Calculated properties

NH4F in P-43m | r²SCAN+rVV10 | energy above hull 0.0 meV/atom | cohesive energy 3.47 eV/atom | density 1.81 g/cm³ [measured: NH4F (solid, P63mc): density = 1.015 g/cm³ (printed as specific gravity)]
FMnMoNaO<sub>4</sub> in No. 15 | DFT-HSE06 | mean altermagnetic splitting in HSE06 0.091 eV
AlB<sub>2</sub>Fe<sub>5</sub>Ta<sub>2</sub> in No. 127 | DFT-r2SCAN | plasma frequency 1.79 eV | rms Fermi velocity 1.98 ×10⁵ m/s | resistivity times mean free path 33.2 ×10⁻¹⁶ Ω m² | lowest plasma frequency 1.32 eV | highest plasma frequency 2.46 eV | resistivity times mean free path along best axis 18.0 ×10⁻¹⁶ Ω m²
NiO<sub>4</sub>SrY in No. 107 | r²SCAN+U | electrons per atom (filled shells, Y 4d) 1.2 | band centre from the Fermi level (filled shells, Y 4d) -3.14 eV | electrons per atom (filled shells, Ni 3d) 8.1 | band centre from the Fermi level (filled shells, Ni 3d) -3.91 eV | electrons per atom (filled shells, O 2p) 5.1 | band centre from the Fermi level (filled shells, O 2p) -2.90 eV
Cu<sub>5</sub>Sc<sub>6</sub>Zn in No. 65 | DFT-r2SCAN | volume 17.2 Å³ per atom
GeS<sub>3</sub>Sn in No. 14, point defect F<sub>S</sub>, 4e Wyckoff site, (x, y, z) = (0.05, 0.68, 0.92) | DFT-HSE06 | transition level above valence band (+1/-1) 1.06 eV | transition level below conduction band (+1/-1) 1.10 eV
B<sub>2</sub>CLaNi<sub>2</sub> in No. 139 | DFT-r2SCAN | bulk modulus 174 GPa
As<sub>2</sub>Te<sub>4</sub>Zr<sub>5</sub> in No. 166 | r²SCAN+rVV10 | field gradient Vzz (As) 0.48 ×10²¹ V/m² | field gradient's asymmetry (As) 0.00 | quadrupole coupling size (As) 3.57 MHz | highest NQR line (As) 1.79 MHz
Ce<sub>2</sub>K<sub>2</sub>PuS<sub>6</sub> in No. 12 | r²SCAN+rVV10 | electrons per atom (filled shells, Pu 5f) 5.2 | band centre from the Fermi level (filled shells, Pu 5f) -0.77 eV | electrons per atom (filled shells, S 3p) 4.7 | band centre from the Fermi level (filled shells, S 3p) -2.52 eV
I<sub>2</sub>Se<sub>2</sub>Sn<sub>3</sub> in No. 12 | r²SCAN+rVV10 | calculated band gap 0.68 eV
a-Si<sub>4</sub>N<sub>2</sub>O<sub>5</sub>, point defect Hf<sub>Si</sub> | DFT-HSE06 (remark: this method failed its lab check in oxides; a learned potential made the glass; HSE06 spreads holes too much in silica) | standard deviation over sites of the transition level above valence band (0/-1) 0.81 eV
Ga<sub>2</sub>NiZn in No. 63 | DFT-r2SCAN | elastic constant (C11) 101 GPa | elastic constant (C12) 109 GPa | elastic constant (C13) 77.8 GPa | elastic constant (C22) 217 GPa | elastic constant (C23) 65.6 GPa | elastic constant (C33) 203 GPa
Ag<sub>3</sub>Au<sub>2</sub>Mg<sub>3</sub> in No. 47 | DFT-r2SCAN | bulk modulus 89 GPa
O<sub>24</sub>P<sub>6</sub>Sb<sub>3</sub>V in No. 1 | r²SCAN+U shifted to the HSE06 gap | refractive index at long wavelengths 1.67 | electronic permittivity 2.78 | refractive index at 589 nm 1.69 | birefringence at long wavelengths 0.006 | birefringence at 589 nm 0.009 | onset of direct absorption at 1 per μm 3.42 eV
Al4GeO8 in P-4m2, temperature: 300 | DFT-r2SCAN | lattice thermal conductivity along c at 300 K by the Boltzmann equation in r2SCAN 31.34 W/(m K)
C<sub>36</sub>H<sub>36</sub>N<sub>2</sub>O<sub>3</sub>Zn in No. 5 | r²SCAN+rVV10 shifted to the HSE06 gap | refractive index at long wavelengths 1.86 | electronic permittivity 3.48 | refractive index at 589 nm 2.03 | birefringence at long wavelengths 0.471 | birefringence at 589 nm 0.638 | onset of direct absorption at 1 per μm 2.68 eV